First-principles data

Calculations on Zr2As (space group P4/nmm, #129) with r2SCAN+SOC yield a unit cell volume (Z = 2) of 118.8 Å³ and a volume per atom of 19.80 Å³.
With r2SCAN+rVV10, we obtain for Cu2In2TiS4 (space group P4_2/mcm, #132) a unit cell volume of 384.7 Å³ and a number of atoms in the cell of 18.
Calculations on BaBiO3 (space group Pm-3m, #221) with r2SCAN yield a unit cell volume (5 atoms) of 83.93 Å³.
Calculations on In2BiTe (space group R-3m, #166) with LDA yield a unit cell volume (hexagonal axes, Z = 3) of 345.6 Å³ and a volume per atom of 28.80 Å³.
Calculations on SrAuIn2Ge (space group I4mm) with r2SCAN yield a unit cell volume of 246.2 Å³ and a number of formula units Z of 2.
With PBEsol, we obtain for CsCuCdTe2 (space group Cmme, #67) a unit cell volume of 674.4 Å³ and a number of atoms in the cell of 20.
With r2SCAN, we obtain for Pa2RhC2 (space group I4/mmm, #139) a unit cell volume of 158.3 Å³ and a number of formula units Z of 2.
Calculations on AuSc17Ga6O36 (space group P1) with HSE06 yield a unit cell volume (Z = 1) of 685.8 Å³.
Calculations on YPt2Cu (space group I4/mmm, #139) with PET-OMAD-S (machine-learned potential) yield a unit cell volume (8 atoms) of 132.0 Å³.
Calculations on Hf2MoTiN2 (space group Amm2) with r2SCAN+D3(BJ) yield a unit cell volume of 162.8 Å³ and a number of atoms in the cell of 12.
With PBEsol, we obtain for LiInSe2 (space group P3m1, #156) a unit cell volume of 102.7 Å³, a number of formula units Z of 1 and a volume per atom of 25.67 Å³.
With PBEsol, we obtain for LiTiCo6C2 (space group P4/mmm, #123) a unit cell volume (Z = 1) of 101.8 Å³ and a volume per atom of 10.18 Å³.
Calculations on C15b ZrNi5 with r2SCAN yield a unit cell volume (Z = 4) of 293.5 Å³ and a volume per atom of 12.23 Å³.
With MACE-MPA-0 (machine-learned potential), we obtain for Al3GaTi2O10 (space group Cm, #8) a unit cell volume of 343.8 Å³ and a number of formula units Z of 2.
Calculations on Sb2Te2S (space group R3m, #160) with LDA yield a unit cell volume (hexagonal axes, Z = 3) of 420.7 Å³.
With r2SCAN, we obtain for SiC (space group Pnnm) a unit cell volume (8 atoms) of 86.81 Å³.
Calculations on YPbAsI2 (space group P-6m2, #187) with rVV10 yield a unit cell volume of 223.3 Å³ and a number of atoms in the cell of 5.
With HSE06, we obtain for Sr2ScAuO6 (space group Fm-3m, #225) a unit cell volume of 512.8 Å³ and a number of formula units Z of 4.
With r2SCAN+D3(BJ), we obtain for Au2Zn3 (space group R-3m, #166) a unit cell volume (hexagonal axes) of 226.7 Å³ and a number of atoms in the cell of 15.
With PBEsol, we obtain for Pd5AuIn4 (space group P4/mmm) a unit cell volume of 168.3 Å³ and a number of atoms in the cell of 10.
Calculations on Rh3P3I5Cl (space group P31m, #157) with rVV10 yield a unit cell volume of 308.2 Å³ and a number of atoms in the cell of 12.
With r2SCAN+rVV10, we obtain for Ni2Co3V3B9N9Cl16 (space group P3m1, #156) a unit cell volume (Z = 1) of 693.4 Å³.
With PET-OMat-S (machine-learned potential), we obtain for Cu2CoHfSe4 (space group I-42m, #121) a unit cell volume of 366.4 Å³, a number of formula units Z of 2 and a volume per atom of 22.90 Å³.
Calculations on Ba2IrZnN (space group P4/mmm) with r2SCAN yield a unit cell volume of 127.0 Å³ and a number of atoms in the cell of 5.
With HSE06, we obtain for Mg5Se2Te3 (space group I-4m2) a unit cell volume of 612.0 Å³ and a number of formula units Z of 2.
With r2SCAN, we obtain for Rh2ZnSi (space group Fm-3m, #225) a unit cell volume (16 atoms) of 204.6 Å³.
Calculations on HfSi2PoO8 (space group I-4m2) with r2SCAN yield a unit cell volume of 277.7 Å³, a number of atoms in the cell of 24 and a volume per atom of 11.57 Å³.
Calculations on RbLiSnBr6 (space group P312, #149) with AM05 yield a unit cell volume (Z = 1) of 332.5 Å³ and a volume per atom of 36.94 Å³.
With MACE-MPA-0 (machine-learned potential), we obtain for LiPr2S3H (space group Immm, #71) a unit cell volume of 267.6 Å³, a number of formula units Z of 2 and a volume per atom of 19.11 Å³.
Calculations on Sc5Pt4Zn (space group P4/mmm) with PBEsol yield a unit cell volume (Z = 1) of 174.1 Å³.
Calculations on N3SO2F (space group Cc) with r2SCAN+D4 yield a unit cell volume (Z = 4) of 392.3 Å³.
Calculations on BaLa3 (space group P4/mmm, #123) with PBEsol yield a unit cell volume (Z = 1) of 150.7 Å³.